First-principles data

| Crystal | Space group | System | Functional | Remark | Result |
|---|---|---|---|---|---|
| Li<sub>4</sub>Al<sub>3</sub>Ge<sub>3</sub>O<sub>12</sub>I | P-43n | - | r2SCAN | - | field gradient Vzz (O) 8.82 ×10²¹ V/m²; field gradient's asymmetry (O) 0.50; quadrupole coupling size (O) 5.46 MHz; highest NQR line (O) 1.57 MHz; field gradient Vzz (I) 0.00 ×10²¹ V/m² |
| Y<sub>2</sub>Rh<sub>4</sub>AlGe<sub>3</sub> | P-4m2 | - | r2SCAN | - | absorption of a small sphere in water (400 to 700 nm) 20 μm²/μm³; absorption of a small sphere in water (700 to 1350 nm) 6.2 μm²/μm³ |
| Si<sub>3</sub>Ge<sub>2</sub>Sn | I-4m2 | -1.2% uniaxial strain parallel to [001] | r2SCAN | - | volume 23 Å³/atom |
| rock-salt SrSe | Fm-3m | at 600 K | r2SCAN+rVV10 | - | frequency below which heat is carried in 100 nm grains (50%) 85 cm-1; frequency below which heat is carried in 100 nm grains (90%) 133 cm-1 |
| Fe<sub>2</sub>Pd<sub>9</sub>In | P4/mmm | - | r2SCAN with spin–orbit coupling | - | magnetic anisotropy constant -0.29 MJ/m³; magnetic anisotropy energy -0.16 meV per magnetic atom; spin magnetisation 0.58 T |
| NiSbO4 | Imma | - | HSE06 | - | calculated band gap 2.3 eV |
| RhAsTe | P2<sub>1</sub>3 | - | r2SCAN with spin–orbit coupling | The undoped crystal's own electrons and holes change the coefficient by 10 μV/K or more up to 10¹⁸ per cm³ at 600 K and up to 10¹⁹ at 900 K, and the second set's often at heavier doping and lower temperature too. Those values hang on the gap, and on giving electrons and holes the same relaxation time. r2SCAN usually makes a gap too narrow. HSE06 gives these bands a gap of 0.96 eV | undoped Seebeck coefficient with scattering by density of states (600 K) 512 μV/K; undoped Seebeck coefficient with scattering by density of states (900 K) 315 μV/K |
| Ba<sub>2</sub>MgMoO<sub>6</sub> | Fm-3m | substitutional F impurity at the O site (FO) | r2SCAN with HSE06 band edges | further charges may be stable | zero phonon line (hole capture at charge 0) 2.67 eV; relaxation energy (hole capture at charge 0) 0.90 eV; mean phonon energy (hole capture at charge 0) 74 meV; lower bound on the Huang Rhys factor (hole capture at charge 0) 12.2; classical barrier to nonradiative capture (hole capture at charge 0) 0.87 eV; emission peak if radiative (hole capture at charge 0) 1.77 eV |
| Sc<sub>11</sub>Mg<sub>9</sub>Rh<sub>4</sub> | Cmmm | - | r2SCAN | - | field gradient Vzz (Rh) 5.70 ×10²¹ V/m²; field gradient's asymmetry (Rh) 0.77 |
| CuCo<sub>4</sub>GaSe<sub>8</sub> | F-43m | - | r2SCAN | - | elastic constant (C11) 150 GPa; elastic constant (C12) 70.1 GPa; elastic constant (C44) 59.3 GPa |
| SrIn<sub>12</sub>O<sub>19</sub> | P6<sub>3</sub>/mmc | - | HSE06 | - | calculated band gap 1.8 eV |
| TlBeBr3 | C2/m | - | r2SCAN+rVV10 | - | energy above hull 0.0 meV/atom; cohesive energy 3.23 eV/atom; density 5.36 g/cm³; formation energy with spin-orbit coupling -1.051 eV/atom |